DFT results

According to GGA-PBEsol, ScSbO4 (space group No. 12) has a cell volume V of 329.8 Å³, a number of formula units Z of 4 and a volume per atom of 13.74 Å³.
According to PET-OMat-S (machine-learned potential), L10 FeNi (space group No. 123) has a cell volume V of 22.39 Å³ and a number of formula units Z of 1.
According to r²SCAN, Ni2PtPdGeSi (space group No. 99) has a cell volume V (6 atoms) of 78.31 Å³ and a volume per atom of 13.05 Å³.
At the DFT-LDA level, 1T-titanium disulphide shows a cell volume V (3 atoms) of 51.78 Å³.
At the r²SCAN level, strontium metagermanate (space group No. 221) shows a cell volume V of 55.15 Å³ and a number of atoms in the cell of 5.
According to GGA-PBE, Sr4Ga2PN (space group Amm2) has a cell volume V of 463.0 Å³ and a number of atoms in the cell of 16.
According to GGA-PBE, Hg2SeTe (space group No. 115) has a cell volume V of 134.7 Å³ and a number of formula units Z of 1.
At the r²SCAN level, AgCu2PS4 (space group Pmn21) shows a cell volume V of 295.5 Å³ and a number of atoms in the cell of 16.
According to r²SCAN, B-divanadium pentoxide (space group No. 15) has a cell volume V (28 atoms) of 285.6 Å³.
According to GGA-PBEsol, NaKTeBr6 (space group No. 149) has a cell volume V of 324.5 Å³ and a number of atoms in the cell of 9.
According to GGA-PBEsol, In2ScYN4 (space group No. 12) has a cell volume V of 202.1 Å³ and a number of formula units Z of 2.
At the r²SCAN+rVV10 level, BiO5As (space group No. 15) shows a cell volume V of 407.4 Å³, a number of formula units Z of 4 and a volume per atom of 14.55 Å³.
At the rVV10 level, CsCl-type CsBr (space group Pm-3m) shows a cell volume V (Z = 1) of 78.26 Å³.
According to GGA-PBE, W2Mo3 (space group Fmmm) has a cell volume V (20 atoms) of 320.5 Å³ and a volume per atom of 16.02 Å³.
At the PBE+U level, VFeSrF10 (space group No. 7) shows a cell volume V of 441.7 Å³ and a number of formula units Z of 2.
According to r²SCAN+rVV10, InTi2Si2N5 (space group R-3m) has a cell volume V (hexagonal axes, Z = 3) of 361.5 Å³ and a volume per atom of 12.05 Å³.
At the r²SCAN level, A15 AuNb3 shows a cell volume V of 141.8 Å³, a number of formula units Z of 2 and a volume per atom of 17.72 Å³.
At the r²SCAN+D3 level, NaBaAsSe3 (space group P-3) shows a cell volume V (12 atoms) of 349.9 Å³.
According to vdW-DF, zinc monoxide (space group No. 216) has a cell volume V of 102.9 Å³ and a number of atoms in the cell of 8.
According to PET-MAD-S 1.6 (machine-learned potential), HgCs2FBr3 (space group No. 71) has a cell volume V (14 atoms) of 490.3 Å³.
According to r²SCAN+D3, Cu3SbSe4 (space group No. 121) has a cell volume V (Z = 2) of 355.4 Å³.
According to MS2, LiTaRuPb (space group F-43m) has a cell volume V of 255.2 Å³ and a number of atoms in the cell of 16.
At the BEEF-vdW level, ordered Mg0.5Zn0.5Se (space group No. 123) shows a cell volume V (4 atoms) of 82.24 Å³.
According to AM05, ordered Ge0.5Si0.5O2 (space group No. 30) has a cell volume V of 101.5 Å³ and a number of atoms in the cell of 12.